PBEsol+DMFT at 600 K with a fixed double counting, paramagnetic run on V₂Zn₃N₅ in Cmc2₁, double counting: fixed, bands: pbesol, kelvin: 600 finished: charge gap of the paramagnetic DMFT solution = 0.0 eV, DMFT mass enhancement = 1.30, γ_DMFT per f.u. = 14.4 mJ/(mol K²), largest long-lived local moment of the paramagnet along a single axis from dynamical mean-field theory = 0.32 Bohr magnetons, largest equal-time local moment ⟨m_z²⟩^(1/2) from dynamical mean-field theory (DMFT) = 1.64 Bohr magnetons
PBEsol+DMFT at 600 K with a fixed double counting, paramagnetic run on La20Mn8AgC12Sb7 in Fm-3m, double counting: fixed, bands: pbesol, kelvin: 600 finished: charge gap of the paramagnetic DMFT solution = 0.0 eV, DMFT mass enhancement = 1.38, γ_DMFT per f.u. = 131.6 mJ/(mol K²), largest long-lived local moment of the paramagnet along a single axis from dynamical mean-field theory = 0.51 Bohr magnetons, largest equal-time local moment ⟨m_z²⟩^(1/2) from dynamical mean-field theory (DMFT) = 1.95 Bohr magnetons
PBEsol+DMFT at 600 K with a fixed double counting, paramagnetic run on NiPd5B in Cm, double counting: fixed, bands: pbesol, kelvin: 600 finished: charge gap of the paramagnetic DMFT solution = 0.0 eV, largest long-lived local moment of the paramagnet along a single axis from dynamical mean-field theory = 0.67 Bohr magnetons, largest equal-time local moment ⟨m_z²⟩^(1/2) from dynamical mean-field theory (DMFT) = 1.07 Bohr magnetons
PBEsol+DMFT at 600 K with a fixed double counting, paramagnetic run on AlFeGe in P4/nmm, double counting: fixed, bands: pbesol, kelvin: 600 finished: charge gap of the paramagnetic DMFT solution = 0.0 eV, DMFT mass enhancement = 1.49, γ_DMFT per f.u. = 7.7 mJ/(mol K²), largest long-lived local moment of the paramagnet along a single axis from dynamical mean-field theory = 0.42 Bohr magnetons, largest equal-time local moment ⟨m_z²⟩^(1/2) from dynamical mean-field theory (DMFT) = 1.73 Bohr magnetons
PBEsol+DMFT at 600 K with a fixed double counting, paramagnetic run on Ga₈CrTi₁₅ in P6̄m2, double counting: fixed, bands: pbesol, kelvin: 600 finished: charge gap of the paramagnetic DMFT solution = 0.0 eV, DMFT mass enhancement = 1.37, γ_DMFT per f.u. = 106.7 mJ/(mol K²), local magnetic moment at long times in dynamical mean-field theory = 1.47 Bohr magnetons, DMFT instantaneous local magnetic moment = 2.67 Bohr magnetons
r²SCAN+DMFT at 600 K with J = 0.1 eV and a fixed double counting, paramagnetic run on Pd₆NiSr₂ in R3̄m, j: 0.1, double counting: fixed, bands: r2scan, kelvin: 600 finished: charge gap of the paramagnetic DMFT solution = 0.0 eV, largest long-lived local moment of the paramagnet along a single axis from dynamical mean-field theory = 0.79 Bohr magnetons, largest equal-time local moment ⟨m_z²⟩^(1/2) from dynamical mean-field theory (DMFT) = 1.01 Bohr magnetons
PBEsol+DMFT at 600 K with a fixed double counting, paramagnetic run on Sn₁₃Fe₄Ca₃ in Pm3̄n, double counting: fixed, bands: pbesol, kelvin: 600 finished: charge gap of the paramagnetic DMFT solution = 0.0 eV, DMFT mass enhancement = 1.44, γ_DMFT per f.u. = 47.1 mJ/(mol K²), largest long-lived local moment of the paramagnet along a single axis from dynamical mean-field theory = 0.56 Bohr magnetons, largest equal-time local moment ⟨m_z²⟩^(1/2) from dynamical mean-field theory (DMFT) = 1.75 Bohr magnetons
r²SCAN+DMFT at 600 K with a fixed double counting, paramagnetic run on In₅Cu₂Co₈Ti₅ in I4/m, double counting: fixed, bands: r2scan, kelvin: 600 finished: charge gap of the paramagnetic DMFT solution = 0.0 eV, largest long-lived local moment of the paramagnet along a single axis from dynamical mean-field theory = 0.43 Bohr magnetons, largest equal-time local moment ⟨m_z²⟩^(1/2) from dynamical mean-field theory (DMFT) = 1.57 Bohr magnetons
PBEsol+DMFT at 600 K with a fixed double counting, paramagnetic run on LiFe3Ni3SiP3 in P-6m2 finished: charge gap of the paramagnetic DMFT solution = 0.0 eV, DMFT mass enhancement = 1.50, γ_DMFT per f.u. = 21.5 mJ/(mol K²), largest equal-time local moment ⟨m_z²⟩^(1/2) from dynamical mean-field theory (DMFT) = 1.75 Bohr magnetons, largest long-lived local moment of the paramagnet along a single axis from dynamical mean-field theory = 0.50 Bohr magnetons
r²SCAN+DMFT at 600 K with a fixed double counting, paramagnetic run on Ni₃Fe₂MgSb₃ in P3m1 finished: charge gap of the paramagnetic DMFT solution = 0.0 eV, largest equal-time local moment ⟨m_z²⟩^(1/2) from dynamical mean-field theory (DMFT) = 2.85 Bohr magnetons, largest long-lived local moment of the paramagnet along a single axis from dynamical mean-field theory = 2.68 Bohr magnetons
PBEsol+DMFT at 600 K with a fixed double counting, paramagnetic run on LiCo2Ge in Fm-3m, double counting: fixed, bands: pbesol, kelvin: 600 finished: charge gap of the paramagnetic DMFT solution = 0.0 eV, DMFT mass enhancement = 1.47, γ_DMFT per f.u. = 5.7 mJ/(mol K²), largest long-lived local moment of the paramagnet along a single axis from dynamical mean-field theory = 0.15 Bohr magnetons, largest equal-time local moment ⟨m_z²⟩^(1/2) from dynamical mean-field theory (DMFT) = 1.37 Bohr magnetons
PBEsol+DMFT at 600 K with a fixed double counting, paramagnetic run on Ti6AuSb in Pm-3 finished: charge gap of the paramagnetic DMFT solution = 0.0 eV, DMFT mass enhancement = 1.21, γ_DMFT per f.u. = 16.8 mJ/(mol K²), DMFT instantaneous local magnetic moment = 1.679 Bohr magnetons, local magnetic moment at long times in dynamical mean-field theory = 0.16 Bohr magnetons